DFT-PBEsol run on Ni₂NCl (space group P3m1, no. 156) finished: conventional cell volume (4 atoms) = 51.09 Å³, volume per atom = 12.77 Å³
DFT-PBEsol run on MgFeF4 (space group Cmmm) finished: conventional cell volume = 137.2 Å³, number of formula units Z = 2
PET-OMAD-S+D3(BJ) (machine-learned potential) run on ScGa₂N₃ (space group Cmc2₁, no. 36) finished: conventional cell volume = 287.3 Å³, number of formula units Z = 4, volume per atom = 11.97 Å³
DFT-r2SCAN run on xenotime-type dysprosium arsenate finished: conventional cell volume (Z = 4) = 315.6 Å³